rhombohedral HgCd₃S₂Se₂ in R3m, +3% (101̄0) biaxial strain by HSE06 => min. optical phonon freq. at Γ (imag. as negative) 26.33 cm⁻¹
tetragonal GaCuO₂ in I4̄2d by PET-OMAD-S (machine-learned potential) => min. optical phonon freq. at Γ (imag. as negative) -42.90 cm⁻¹